| Compound | Space group | System | Method | Remark | Result |
|---|---|---|---|---|---|
| MgSc2SiO6 | R-3 | - | G0W0+BSE | - | electron–hole binding energy of the lowest direct excitonic state 1.003 eV; lowest dipole-allowed exciton energy 6.349 eV; index of refraction n at a wavelength of 589 nm accounting for electron-hole attraction 1.935 |
| orthorhombic SrCaCrF$_{7}$ | Pnma, no. 62 | (100) face, F termination above CaF$_{4}$ | r2SCAN+U | - | outward displacement of the outermost F atoms relative to the slab centre -0.10 angstrom |
| orthorhombic strontium orthogermanate | Fddd, no. 70 | at 300 K | r²SCAN | - | a-axis phonon thermal conductivity κ$_{ph}$ 4.6 W/(m·K); LTC along the b-axis 5.7 W/(m·K); lattice thermal conductivity along the c axis 4.9 W/(m·K) |
| tetragonal Ag$_{2}$AlBSe$_{4}$ | I$\bar{4}$, no. 82 | at 300 K | r²SCAN | - | phonon frequency at which cumulative κ$_{lat}$ reaches 50% of the total 37 1/cm; phonon frequency at which cumulative κ$_{lat}$ reaches 90% of the total 140 1/cm |
| tetragonal TiWAl | I4mm, no. 107 | - | PBEsol+DMFT | - | largest screened d-shell local moment in the paramagnetic phase 0.158 Bohr magnetons; maximum short-time (τ = 0) d-shell moment 1.595 Bohr magnetons; QP mass enhancement 1.075 |
| MgGeN$_{2}$ (010) (Pna2$_{1}$) with a TaSb$_{2}$ (001) (C2/m) overlayer | - | - | r2SCAN+rVV10 | - | minimum distance across the interface d$_{min}$ 1.94 angstrom; interfacial dipole -0.219 eV |
| monoclinic SrGeS$_{3}$ | C2/m, no. 12 | - | r2SCAN+rVV10 and r2SCAN | - | hole Fröhlich parameter α$_{h}$ 2.37; hole-polaron binding energy E$_{b}$ 68 meV; m* (hole polaron) 1.5 mₑ; average LO phonon energy 28 meV |
| cubic La$_{4}$Ge$_{3}$ | I$\bar{4}$3d, no. 220 | (100) face, a half layer of Ge termination above 2 La | r²SCAN | - | E$_{surf}$ 1.01 J/m^2 |
| triclinic C$_{14}$H$_{12}$O$_{8}$S | P$\bar{1}$, no. 2 | - | r2SCAN+rVV10 shifted to the HSE06 gap | - | n (λ = 589 nm, E at 21° to b) 1.62; RI at 589 nm (vibration direction 27° from a) 1.79; principal refractive index at 589 nm (axis inclined 22° to c) 1.86 |
| monoclinic MnPdAsO$_{6}$ | C2/c, no. 15 | at 600 K | r2SCAN+U | - | phonon frequency at which cumulative κ$_{lat}$ reaches 50% of the total 96 1/cm; phonon frequency at which cumulative κ$_{lat}$ reaches 90% of the total 227 1/cm |
| trigonal CdZn$_{4}$O$_{5}$ | P3m1, no. 156 | temperature: 300, mass of: Cd, mass: 24.3 | Boltzmann equation in the hybrid HSE06, with Cd's mass set to 24.3 | - | coherence fraction κ$_{C}$/κ$_{L}$ at 300 K (HSE06 phonon BTE, one element's mass changed) 2.21 %; four-phonon scattering fraction for heat-carrying phonons at 300 K (BTE, HSE06, one element's mass changed) 10.6 %; κ$_{L}$-weighted median phonon MFP at 300 K (HSE06 BTE, one element's atomic mass modified) 60.4 nm; lattice thermal conductivity along the a axis at 300 K from the Boltzmann transport equation using HSE06, with the mass of one element altered 25.08 W/(m·K); κ$_{L}$ along b at 300 K (BTE, HSE06, one element's mass modified) 25.08 W/(m·K); HSE06 phonon thermal conductivity in the c direction at 300 K from the Boltzmann transport equation with the mass of one atomic species changed 15.36 W/(m·K) |
| cubic Fe$_{2}$SnGe | Fm$\bar{3}$m, no. 225 | on the lattice of Fe2AlGe | GGA-PBEsol | without LO-TO splitting | highest Γ-point phonon frequency 299 1/cm |